According to r²SCAN with HSE06 band edges, P-site S (SP) in α-ZnP2 in P43212 (Wyckoff position 8b at (0.01, 0.02, 0.37)) has a ZPL energy for hole capture by the 0 charge state of 1.47 eV and a mean energy of the phonons coupled to hole capture by a centre of charge 0 of 23 meV.
According to r²SCAN shifted to the HSE06 gap, GdHTe in P-6m2 has an index of refraction at 589 nm for light polarized perpendicular to the c-axis of 3.36 and a nc(589 nm) of 3.53.
According to DFT (r2SCAN), La2NiGa7 in P-4m2 has a nearest-neighbour spacing d(Ga–Ga) of 2.49 angstrom, a dNN(Ni–Ga) of 2.49 angstrom and a dNN(La–Ga) of 3.29 angstrom.
According to DFT (r2SCAN), TiIn in Pmma has a Drude plasma energy ħΩ_p of 2.33 eV, a √⟨v_F²⟩ of 2.93 ×10⁵ m/s, a ρ·λ of 27.8 ×10⁻¹⁶ Ω m², a ħω_p,min of 1.80 eV, a largest principal plasma frequency of 3.00 eV and a best-axis ρλ of 17.0 ×10⁻¹⁶ Ω m².
At the r²SCAN with HSE06 band edges level, P-site N (NP) in triclinic RuP4 (2i Wyckoff site with reduced coordinates (0.27, 0.43, 0.45)) (remark: further charges may be stable) shows a photoluminescence linewidth at 300 K for recombination of a valence-band hole with the defect in charge state -1 of 0.23 eV.
At the HSE06+SOC level, holes in Mg(H2PO4)2·4H2O in P-1 (remark: The holes are so heavy that they may hop rather than move in bands, which the calculation assumes) shows a Seebeck coefficient S at T = 900 K and doping concentration 1e+18 cm⁻³ of 809 uV/K, a Seebeck coefficient S at T = 900 K and doping concentration 1e+19 cm⁻³ of 610 uV/K, a Seebeck coefficient S at T = 900 K and doping concentration 1e+20 cm⁻³ of 412 uV/K and a Seebeck coefficient S at T = 900 K and doping concentration 1e+21 cm⁻³ of 215 uV/K.
At the DFT (r2SCAN) level, a (10-10)-oriented surface of NbPdSi in P-62m (3.7 Å thick) shows a vacuum work function of 4.60 eV.
According to r²SCAN+rVV10, C16H22N4NiO10S2 in P-1 has a number of electrons in occupied 2p states per C atom of 2.8, an occupied C 2p band centre relative to the VBM of -5.15 eV, a number of electrons in occupied 2p states per O atom of 4.9, an occupied O 2p band centre relative to the VBM of -4.43 eV, a number of electrons in occupied 3p states per S atom of 1.4 and an occupied S 3p band centre relative to the VBM of -7.49 eV.
At the hybrid DFT (HSE06) level, Sr3ScP3 in Pnma shows a high-frequency dielectric constant of 6.79, a refractive index of 2.60, a birefringence of 0.033, a sub-bandgap reflectance of 0.198 and an electronic polarizability of 30.4 Å³ per formula unit.
At the DFT (r2SCAN) level, ZrNbB2 in Amm2 shows a 11 component of the elastic stiffness tensor in Voigt notation of 481 GPa, a 12 component of the elastic stiffness tensor in Voigt notation of 115 GPa, a 13 component of the elastic stiffness tensor in Voigt notation of 122 GPa, a 22 component of the elastic stiffness tensor in Voigt notation of 428 GPa, a 23 component of the elastic stiffness tensor in Voigt notation of 130 GPa and a 33 component of the elastic stiffness tensor in Voigt notation of 342 GPa.
According to HSE06+SOC, holes in CaGaSn in P63/mmc has a Seebeck coefficient S at T = 600 K and doping concentration 1e+18 cm⁻³ of -24 uV/K, a Seebeck coefficient S at T = 600 K and doping concentration 1e+19 cm⁻³ of -23 uV/K, a Seebeck coefficient S at T = 600 K and doping concentration 1e+20 cm⁻³ of -20 uV/K and a Seebeck coefficient S at T = 600 K and doping concentration 1e+21 cm⁻³ of 16 uV/K.
At the DFT (r2SCAN) level, Ti3Ni2Rh in P2/m shows a mean atoms-in-molecules (AIM) basin volume for Ti of 10.0 Å3, a mean atoms-in-molecules (AIM) basin volume for Ni of 16.4 Å3 and a mean atoms-in-molecules (AIM) basin volume for Rh of 20.1 Å3.
At the optB88-vdW level, Na2La4Ta2S11O in P1 (at p = 1.5 GPa) shows a calculated band gap Eg of 1.35 eV.
According to r²SCAN+SOC, holes in YOF in Pnma has a highest power factor normalised by the relaxation time at 300 K of 16 ×10¹⁰ W/(m K² s), a highest power factor normalised by the relaxation time at 600 K of 33 ×10¹⁰ W/(m K² s) and a highest power factor normalised by the relaxation time at 900 K of 35 ×10¹⁰ W/(m K² s).
At the Stillinger-Weber (force field) level, Hg3ZnS2Te2 in P3m1 (-1.2% biaxial strain in the (0001) plane) shows an average volume per atom of 27.4 Å3/atom.
At the r²SCAN+SOC level, Ru5Al in P-62m (at the lattice parameters of Cu5Al) shows a calculated band gap Eg of 0.00 eV.